Crystal  Space group  Method  Result
HfAuCuIn  F-43m  HSE06  cell volume V (Z = 4) 283.4 Å³
Cu2OSe  R-3m  revPBE  unit cell volume (hexagonal axes, 12 atoms) 162.9 Å³; volume per atom 13.57 Å³